DFT results

At the r²SCAN with HSE06 band edges level, the $\mathrm{P_{In}}$ defect in ordered In$_{0.25}$Al$_{0.75}$P (P-43m) (in the growth regime where the defect forms most readily) shows an energy of defect formation with the Fermi level at the gap centre of 1.61 eV.
At the HSE06 level, C$_{8}$H$_{5}$NiS$_{5}$ (P2$_{1}$) shows a calculated smallest direct gap of 1.39 eV.
At the HSE06+D3 level, ScBrI2 (C2/m) (at 3 GPa) shows a wavenumber of the lowest-lying optical phonon at the Brillouin zone centre (negative if imaginary) of 44.98 1/cm.
According to r2SCAN, RaAmO$_{3}$ (R-3c) has a mean net atomic charge of Ra from Bader analysis of 1.61 e, a mean net atomic charge of Am from Bader analysis of 2.27 e and a mean net atomic charge of O from Bader analysis of -1.29 e.
According to r2SCAN, Li$_{6}$UO$_{6}$ (hexalithium uranate) (R-3m) (at T = 300 K) has a frequency below which phonons contribute 50% of κ$_{L}$ of 65 1/cm and a frequency below which phonons contribute 90% of κ$_{L}$ of 191 1/cm.
At the PBEsol+SOC level, HfMoSe4 (#12) shows a DOS near E$_{F}$ (about ±0.2 eV) of 0.728 states/eV per atom, a maximum site-projected spin moment of 0.505 Bohr magnetons and a largest orbital moment magnitude on any atom of 0.024 Bohr magnetons.
At the r2SCAN level, Mg$_{3}$PdIn (C2/m) shows a Pd-4d N(E$_{F}$) per eV per Pd atom of 0.085, an In-5s N(E$_{F}$) per eV per In atom of 0.044 and an In-5p N(E$_{F}$) per eV per In atom of 0.49.
At the r²SCAN + spin-orbit coupling level, electrons in LaAuO (P4/nmm) (remark: The undoped crystal's own electrons and holes change the coefficient by 10 μV/K or more up to 10¹⁹ per cm³ at 600 K and up to 10¹⁹ at 900 K, and the second set's often at heavier doping and lower temperature too. Those values hang on the gap, and on giving electrons and holes the same relaxation time. r2SCAN usually makes a gap too narrow. HSE06 gives these bands a gap of 0.34 eV) shows a thermopower S with 1e+18 carriers/cm³ at 300 K of -540 μV K⁻¹, a thermopower S with 1e+19 carriers/cm³ at 300 K of -341 μV K⁻¹, a thermopower S with 1e+20 carriers/cm³ at 300 K of -143 μV K⁻¹ and a thermopower S with 1e+21 carriers/cm³ at 300 K of -18 μV K⁻¹.
According to r²SCAN+rVV10, Ba3YInS6 (R-3c) has a slope of E$_{g}$ versus pressure of 56.8 meV/GPa, a calculated band gap volume deformation potential of -3.11 eV and an inverse volume compressibility of 54.7 GPa.
According to r²SCAN+rVV10, Ti$_{2}$Bi$_{5}$O$_{12}$ (C2/m) has a calculated electronic band gap of 0.00 eV.
At the HSE06 level, Cs$_{3}$CoI$_{5}$ (Pnma) shows a calculated electronic band gap of 3.28 eV.
According to r²SCAN+rVV10, CsBiCl$_{14}$ (P1) has a distance to the convex hull of 69 meV/atom, a cohesive energy E$_{c}$ of 2.04 eV atom⁻¹, a mass density of 2.60 g/cm^3 and a spin-orbit-corrected formation energy per atom of -0.665 eV atom⁻¹.
At the HSE06 + spin-orbit coupling level, Cu$_{2}$ZnSnTe$_{3}$Se (Cm) shows a relaxation-time-normalized conductivity at 300 K (undoped, third-highest principal value) of 0.0033 ×10¹⁸ per Ω m s, a relaxation-time-normalized conductivity at 600 K (undoped, third-highest principal value) of 0.14 ×10¹⁸ per Ω m s and a relaxation-time-normalized conductivity at 900 K (undoped, third-highest principal value) of 0.69 ×10¹⁸ per Ω m s.
According to r²SCAN+U, BiNiO$_{4}$ (I4$_{1}$md) has a B/G ratio of 2.57, a longitudinal acoustic velocity of 5.33 km/s, a sound velocity v$_{T}$ (shear mode) of 2.69 km/s, an average elastic wave velocity v$_{m}$ of 3.02 km/s, a Θ$_{D}$ of 396 K and a κ$_{min}$ of 1.2 W m-1 K-1.
According to PBEsol, Ni$_{2}$In (Fd-3m) (remark: doubtful) has a ρ(300 K) of 32.7 uOhm cm.
According to r2SCAN, a (0001)-oriented surface of NiIrSn (P6$_{3}$/mmc) (ISPIN = 1) has a specific surface energy of 0.89 J/m^2.